TiZr on amorphous Al2O3
functional: r2SCAN with HSE06 band edges
remark: a learned potential made the glass; doubtful
p-type Schottky barrier: 4.654 eV

amorphous Ba0.6In0.4O1.2 on 4H-SiC
functional: r2SCAN with hybrid band edges
remark: a learned potential made the glass
valence band offset of 4H-SiC with respect to Ba0.6In0.4O1.2: 1.826 eV

PdW on amorphous Al2O3
functional: r2SCAN with HSE06 band edges
remark: a learned potential made the glass; doubtful
p-type Schottky barrier: 3.82 eV

amorphous Si0.6Ti0.4O2 on GaN
functional: r2SCAN with hybrid band edges
remark: a learned potential made the glass
valence band offset of GaN with respect to Si0.6Ti0.4O2: 1.855 eV

crystalline Zr3HfC4 on an a-ZrO2 substrate, with 4.5 interfacial O atoms per nm²
functional: r2SCAN with HSE06 band edges
remark: a learned potential made the glass; doubtful
p-type Schottky barrier: 4.432 eV

largely disordered TlZr on an a-HfO2 substrate, with 7 interfacial O atoms per nm²
functional: r2SCAN with HSE06 band edges
remark: a learned potential made the glass; doubtful
p-type Schottky barrier: 4.149 eV

CaTa on an a-Al2O3 substrate
functional: r2SCAN with HSE06 band edges
remark: a learned potential made the glass; doubtful
p-type Schottky barrier: 5.122 eV

crystalline Y on an a-HfSiO4 substrate, with 4.5 interfacial O atoms per nm²
functional: r2SCAN with HSE06 band edges
remark: a learned potential made the glass; doubtful
p-type Schottky barrier: 5.141 eV

crystalline MoTiN2 on amorphous HfO2 with 2 O/nm² between them
functional: r2SCAN with HSE06 band edges
remark: a learned potential made the glass; doubtful
p-type Schottky barrier: 3.514 eV

crystalline NbAlC2 on an a-HfO2 substrate, with 7 interfacial O atoms per nm²
functional: r2SCAN with HSE06 band edges
remark: a learned potential made the glass; doubtful
p-type Schottky barrier: 3.823 eV

SnTa on an a-ZrO2 substrate
functional: r2SCAN with HSE06 band edges
remark: a learned potential made the glass; doubtful
p-type Schottky barrier: 3.596 eV

amorphous Ho0.8Ta0.2O1.7 on GaN
functional: r2SCAN with hybrid band edges
remark: a learned potential made the glass; 4f levels left out
valence band offset of GaN with respect to Ho0.8Ta0.2O1.7: 0.933 eV